Simulation summary

Sc2Ti4Sn3C3 [C2/c, #15]
functional: r2SCAN meta-GGA
ω_p: 3.64 eV
rms electron group velocity at E_F: 4.88 ×10⁵ m/s
product of resistivity and mean free path: 19.6 ×10⁻¹⁶ Ω m²
lowest Drude plasma frequency: 2.27 eV
maximum plasma energy ħω_p: 4.19 eV
best-axis ρλ: 15.5 ×10⁻¹⁶ Ω m²

YZrRu2 [P4/mmm]
functional: r2SCAN meta-GGA
ω_p: 6.03 eV
rms electron group velocity at E_F: 8.22 ×10⁵ m/s
product of resistivity and mean free path: 11.3 ×10⁻¹⁶ Ω m²
lowest Drude plasma frequency: 5.90 eV
maximum plasma energy ħω_p: 6.28 eV
best-axis ρλ: 10.4 ×10⁻¹⁶ Ω m²

VNi6Sn [P4/mmm]
functional: r2SCAN meta-GGA
ω_p: 2.73 eV
rms electron group velocity at E_F: 2.35 ×10⁵ m/s
product of resistivity and mean free path: 17.5 ×10⁻¹⁶ Ω m²
lowest Drude plasma frequency: 2.67 eV
maximum plasma energy ħω_p: 2.83 eV
best-axis ρλ: 16.2 ×10⁻¹⁶ Ω m²

FeRuSb4 [P2/m]
functional: r2SCAN meta-GGA
ω_p: 1.38 eV
rms electron group velocity at E_F: 2.54 ×10⁵ m/s
product of resistivity and mean free path: 70.9 ×10⁻¹⁶ Ω m²
lowest Drude plasma frequency: 1.17 eV
maximum plasma energy ħω_p: 1.62 eV
best-axis ρλ: 62.3 ×10⁻¹⁶ Ω m²

CaNi2Si [Cmcm, #63]
functional: r2SCAN meta-GGA
ω_p: 4.36 eV
rms electron group velocity at E_F: 5.79 ×10⁵ m/s
product of resistivity and mean free path: 15.9 ×10⁻¹⁶ Ω m²
lowest Drude plasma frequency: 1.62 eV
maximum plasma energy ħω_p: 5.35 eV
best-axis ρλ: 10.6 ×10⁻¹⁶ Ω m²

PdAsTe4 [P2/m, #10]
functional: r2SCAN+rVV10
ω_p: 3.42 eV
rms electron group velocity at E_F: 4.81 ×10⁵ m/s
product of resistivity and mean free path: 21.6 ×10⁻¹⁶ Ω m²
lowest Drude plasma frequency: 3.18 eV
maximum plasma energy ħω_p: 3.80 eV
best-axis ρλ: 18.1 ×10⁻¹⁶ Ω m²

VPd7 [I4/mmm, #139]
functional: r2SCAN meta-GGA
ω_p: 3.70 eV
rms electron group velocity at E_F: 2.67 ×10⁵ m/s
product of resistivity and mean free path: 11.1 ×10⁻¹⁶ Ω m²
lowest Drude plasma frequency: 2.90 eV
maximum plasma energy ħω_p: 4.04 eV
best-axis ρλ: 9.15 ×10⁻¹⁶ Ω m²

La2YZrP4 [P2/m, #10]
functional: r2SCAN meta-GGA
ω_p: 3.72 eV
rms electron group velocity at E_F: 7.36 ×10⁵ m/s
product of resistivity and mean free path: 26.4 ×10⁻¹⁶ Ω m²
lowest Drude plasma frequency: 3.64 eV
maximum plasma energy ħω_p: 3.81 eV
best-axis ρλ: 25.5 ×10⁻¹⁶ Ω m²

LaCu2InGe [P4/nmm, #129]
functional: r2SCAN meta-GGA
ω_p: 4.90 eV
rms electron group velocity at E_F: 6.78 ×10⁵ m/s
product of resistivity and mean free path: 15.3 ×10⁻¹⁶ Ω m²
lowest Drude plasma frequency: 4.28 eV
maximum plasma energy ħω_p: 5.19 eV
best-axis ρλ: 13.6 ×10⁻¹⁶ Ω m²

La3Ni2Cu3 [Cmcm, #63]
functional: r2SCAN meta-GGA
ω_p: 2.71 eV
rms electron group velocity at E_F: 2.97 ×10⁵ m/s
product of resistivity and mean free path: 21.4 ×10⁻¹⁶ Ω m²
lowest Drude plasma frequency: 2.15 eV
maximum plasma energy ħω_p: 3.06 eV
best-axis ρλ: 16.4 ×10⁻¹⁶ Ω m²

Mg2CrTi3S8 [R-3m, #166]
functional: r2SCAN meta-GGA
ω_p: 1.36 eV
rms electron group velocity at E_F: 1.68 ×10⁵ m/s
product of resistivity and mean free path: 49.3 ×10⁻¹⁶ Ω m²
lowest Drude plasma frequency: 1.13 eV
maximum plasma energy ħω_p: 1.47 eV
best-axis ρλ: 45.9 ×10⁻¹⁶ Ω m²

Ni2Ru [C2/m, #12]
functional: r2SCAN meta-GGA
ω_p: 4.22 eV
rms electron group velocity at E_F: 2.69 ×10⁵ m/s
product of resistivity and mean free path: 8.34 ×10⁻¹⁶ Ω m²
lowest Drude plasma frequency: 3.72 eV
maximum plasma energy ħω_p: 4.63 eV
best-axis ρλ: 7.24 ×10⁻¹⁶ Ω m²

Sn3Bi [Fm-3m, #225]
functional: r2SCAN+rVV10
ω_p: 10.36 eV
rms electron group velocity at E_F: 14.4 ×10⁵ m/s
product of resistivity and mean free path: 6.76 ×10⁻¹⁶ Ω m²

ZrNiGa [P-62m, #189]
functional: r2SCAN meta-GGA
ω_p: 2.86 eV
rms electron group velocity at E_F: 4.15 ×10⁵ m/s
product of resistivity and mean free path: 25.2 ×10⁻¹⁶ Ω m²
lowest Drude plasma frequency: 0.89 eV
maximum plasma energy ħω_p: 4.80 eV
best-axis ρλ: 9.07 ×10⁻¹⁶ Ω m²

Ba2Pd4SbAs3 [P-4m2, #115]
functional: r2SCAN meta-GGA
ω_p: 3.74 eV
rms electron group velocity at E_F: 4.63 ×10⁵ m/s
product of resistivity and mean free path: 18.5 ×10⁻¹⁶ Ω m²
lowest Drude plasma frequency: 1.54 eV
maximum plasma energy ħω_p: 4.45 eV
best-axis ρλ: 13.3 ×10⁻¹⁶ Ω m²

CuSeS [P2/m, #10]
functional: r2SCAN meta-GGA
ω_p: 4.67 eV
rms electron group velocity at E_F: 5.82 ×10⁵ m/s
product of resistivity and mean free path: 13.4 ×10⁻¹⁶ Ω m²
lowest Drude plasma frequency: 4.04 eV
maximum plasma energy ħω_p: 5.26 eV
best-axis ρλ: 10.8 ×10⁻¹⁶ Ω m²

Ti2Mn3Al [P6_3/mmc, #194]
functional: r2SCAN meta-GGA
ω_p: 1.84 eV
rms electron group velocity at E_F: 1.56 ×10⁵ m/s
product of resistivity and mean free path: 25.3 ×10⁻¹⁶ Ω m²
lowest Drude plasma frequency: 1.77 eV
maximum plasma energy ħω_p: 1.87 eV
best-axis ρλ: 25.0 ×10⁻¹⁶ Ω m²

Ba12Pd5Ag [C2/m]
functional: r2SCAN+rVV10
ω_p: 2.02 eV
rms electron group velocity at E_F: 3.55 ×10⁵ m/s
product of resistivity and mean free path: 44.6 ×10⁻¹⁶ Ω m²
lowest Drude plasma frequency: 1.79 eV
maximum plasma energy ħω_p: 2.42 eV
best-axis ρλ: 32.9 ×10⁻¹⁶ Ω m²

Sr3Mg4Ge4 [Immm, #71]
functional: r2SCAN meta-GGA
ω_p: 1.01 eV
rms electron group velocity at E_F: 3.07 ×10⁵ m/s
product of resistivity and mean free path: 165 ×10⁻¹⁶ Ω m²
lowest Drude plasma frequency: 0.50 eV
maximum plasma energy ħω_p: 1.44 eV
best-axis ρλ: 95.7 ×10⁻¹⁶ Ω m²

YV2Si2 [I4/mmm, #139]
functional: r2SCAN meta-GGA
ω_p: 3.04 eV
rms electron group velocity at E_F: 3.95 ×10⁵ m/s
product of resistivity and mean free path: 21.6 ×10⁻¹⁶ Ω m²
lowest Drude plasma frequency: 1.40 eV
maximum plasma energy ħω_p: 3.58 eV
best-axis ρλ: 15.8 ×10⁻¹⁶ Ω m²

Y2Co15Al2 [R-3m, #166]
functional: r2SCAN meta-GGA
ω_p: 3.57 eV
rms electron group velocity at E_F: 3.02 ×10⁵ m/s
product of resistivity and mean free path: 15.7 ×10⁻¹⁶ Ω m²
lowest Drude plasma frequency: 3.37 eV
maximum plasma energy ħω_p: 3.94 eV
best-axis ρλ: 14.4 ×10⁻¹⁶ Ω m²

Ti2CdC [P63/mmc]
functional: r2SCAN meta-GGA
ω_p: 4.16 eV
rms electron group velocity at E_F: 4.77 ×10⁵ m/s
product of resistivity and mean free path: 14.5 ×10⁻¹⁶ Ω m²
lowest Drude plasma frequency: 1.79 eV
maximum plasma energy ħω_p: 4.94 eV
best-axis ρλ: 10.4 ×10⁻¹⁶ Ω m²

MgZr2Al2 [P4/mbm, #127]
functional: r2SCAN meta-GGA
ω_p: 2.02 eV
rms electron group velocity at E_F: 3.46 ×10⁵ m/s
product of resistivity and mean free path: 43.0 ×10⁻¹⁶ Ω m²
lowest Drude plasma frequency: 1.93 eV
maximum plasma energy ħω_p: 2.06 eV
best-axis ρλ: 40.3 ×10⁻¹⁶ Ω m²

VCrGeC [P-3m1, #164]
functional: r2SCAN meta-GGA
ω_p: 3.15 eV
rms electron group velocity at E_F: 3.07 ×10⁵ m/s
product of resistivity and mean free path: 17.7 ×10⁻¹⁶ Ω m²
lowest Drude plasma frequency: 1.87 eV
maximum plasma energy ħω_p: 3.63 eV
best-axis ρλ: 13.2 ×10⁻¹⁶ Ω m²